Calculated properties

r2SCAN with spin–orbit coupling predicts that In4Se3 [Pnnm] (remark: The undoped crystal's own electrons and holes change the coefficient by 10 μV/K or more up to 10¹⁸ per cm³ at 600 K and up to 10¹⁹ at 900 K, and the second set's often at heavier doping and lower temperature too. Those values, of which some even have their sign reversed, hang on the gap, and on giving electrons and holes the same relaxation time. r2SCAN usually makes a gap too narrow. HSE06 gives these bands a gap of 0.59 eV) has an intrinsic Seebeck coefficient at 600 K of -120 μV K⁻¹ and an intrinsic Seebeck coefficient at 900 K of -159 μV K⁻¹.

HSE06 with spin–orbit coupling gives AgGaTeSe [I212121] an intrinsic a-axis thermopower at 600 K of -650 μV K⁻¹, an intrinsic a-axis thermopower at 900 K of -446 μV K⁻¹, a thermopower S (undoped, b direction, 600 K) of -711 μV K⁻¹, a thermopower S (undoped, b direction, 900 K) of -469 μV K⁻¹, an intrinsic Seebeck coefficient along the c axis at 600 K of -700 μV K⁻¹ and an intrinsic Seebeck coefficient along the c axis at 900 K of -484 μV K⁻¹.

r2SCAN with spin–orbit coupling gives monoclinic ZnAs2 (remark: The undoped crystal's own electrons and holes change the coefficient by 10 μV/K or more up to 10¹⁸ per cm³ at 600 K and up to 10¹⁹ at 900 K, and the second set's often at heavier doping and lower temperature too. Those values hang on the gap, and on giving electrons and holes the same relaxation time. r2SCAN usually makes a gap too narrow. HSE06 gives these bands a gap of 0.91 eV) an intrinsic Seebeck coefficient at 300 K of -206 μV K⁻¹, an intrinsic Seebeck coefficient at 600 K of -90 μV K⁻¹ and an intrinsic Seebeck coefficient at 900 K of -56 μV K⁻¹.

r2SCAN with spin–orbit coupling gives Sr2ZnAsP [Cmc21] an intrinsic Seebeck coefficient at 600 K of -283 μV K⁻¹ and an intrinsic Seebeck coefficient at 900 K of -209 μV K⁻¹.

r2SCAN with spin–orbit coupling predicts that Ag2HgSiS4 [Pmn21] (remark: The undoped crystal's own electrons and holes change the coefficient by 10 μV/K or more up to 10¹⁸ per cm³ at 900 K, and the second set's often at heavier doping and lower temperature too. Those values hang on the gap, and on giving electrons and holes the same relaxation time. r2SCAN usually makes a gap too narrow. HSE06 gives these bands a gap of 1.65 eV) has an intrinsic Seebeck coefficient at 600 K of -534 μV K⁻¹ and an intrinsic Seebeck coefficient at 900 K of -380 μV K⁻¹.

r2SCAN with spin–orbit coupling predicts that α-Ta2C [P-3m1] (remark: The undoped crystal's own electrons and holes change the coefficient by 10 μV/K or more up to 10²¹ per cm³ at 300 K, up to 10²¹ at 600 K and up to 10²¹ at 900 K, and the second set's often at heavier doping and lower temperature too. Those values, of which some even have their sign reversed, hang on the overlap, and on giving electrons and holes the same relaxation time. r2SCAN can close a real gap. HSE06 gives these bands no gap) has an intrinsic Seebeck coefficient at 300 K of -27 μV K⁻¹, an intrinsic Seebeck coefficient at 600 K of -51 μV K⁻¹ and an intrinsic Seebeck coefficient at 900 K of -67 μV K⁻¹.

r2SCAN with spin–orbit coupling predicts that Ga2MoO6 [P42/mnm] (remark: The undoped crystal's own electrons and holes change the coefficient by 10 μV/K or more up to 10¹⁸ per cm³ at 900 K, and the second set's often at heavier doping and lower temperature too. Those values hang on the gap, and on giving electrons and holes the same relaxation time. r2SCAN usually makes a gap too narrow. HSE06 gives these bands a gap of 2.00 eV) has an intrinsic Seebeck coefficient along the c axis at 600 K of -704 μV K⁻¹ and an intrinsic Seebeck coefficient along the c axis at 900 K of -516 μV K⁻¹.

HSE06 with spin–orbit coupling predicts that rhombohedral CsGeBr3 [R3m] has an intrinsic Seebeck coefficient at 900 K of 259 μV K⁻¹.

HSE06 with spin–orbit coupling predicts that Hf2Pt2InSb [I-42d] has an intrinsic a-axis thermopower at 600 K of -2 μV K⁻¹, an intrinsic a-axis thermopower at 900 K of -43 μV K⁻¹, an intrinsic Seebeck coefficient along the c axis at 600 K of -86 μV K⁻¹ and an intrinsic Seebeck coefficient along the c axis at 900 K of -73 μV K⁻¹.

r2SCAN with spin–orbit coupling predicts that ZnIr2S4 [Fd-3m] (remark: The undoped crystal's own electrons and holes change the coefficient by 10 μV/K or more up to 10¹⁸ per cm³ at 900 K, and the second set's often at heavier doping and lower temperature too. Those values hang on the gap, and on giving electrons and holes the same relaxation time. r2SCAN usually makes a gap too narrow. HSE06 gives these bands a gap of 2.13 eV) has an intrinsic Seebeck coefficient at 900 K of -421 μV K⁻¹.

r2SCAN with spin–orbit coupling predicts that GaSe2 [P1] (remark: The undoped crystal's own electrons and holes change the coefficient by 10 μV/K or more up to 10¹⁸ per cm³ at 900 K, and the second set's often at heavier doping and lower temperature too. Those values hang on the gap, and on giving electrons and holes the same relaxation time. r2SCAN usually makes a gap too narrow. HSE06 gives these bands a gap of 1.57 eV) has a Seebeck coefficient along the maximum-conductivity direction at zero doping and T = 600 K of -846 μV K⁻¹, a Seebeck coefficient along the maximum-conductivity direction at zero doping and T = 900 K of -622 μV K⁻¹, an intrinsic S at T = 600 K along the principal axis with the second-largest σ of 71 μV K⁻¹, an intrinsic S at T = 900 K along the principal axis with the second-largest σ of 98 μV K⁻¹, an intrinsic Seebeck coefficient along the least conductive principal axis at 600 K of -595 μV K⁻¹ and an intrinsic Seebeck coefficient along the least conductive principal axis at 900 K of -443 μV K⁻¹.

HSE06 with spin–orbit coupling predicts that η-Ta2N3 has an intrinsic Seebeck coefficient at 300 K of 6 μV K⁻¹, an intrinsic Seebeck coefficient at 600 K of 11 μV K⁻¹ and an intrinsic Seebeck coefficient at 900 K of 16 μV K⁻¹.